Simulation summary

We ran r2SCAN with HSE06 band edges on interstitial O in Pr2(HPO3)3·H2O (P21/c) (in equilibrium with the phases into which the crystal would decompose) and found that its energy of formation for net charge +2 with the electron chemical potential at the VBM is 3.63 eV, its energy of formation for net charge +1 with the electron chemical potential at the VBM is 3.63 eV, its energy of formation for net charge 0 with the electron chemical potential at the VBM is 4.74 eV, its energy of formation for net charge -1 with the electron chemical potential at the VBM is 7.80 eV and its energy of formation for net charge -2 with the electron chemical potential at the VBM is 11.86 eV.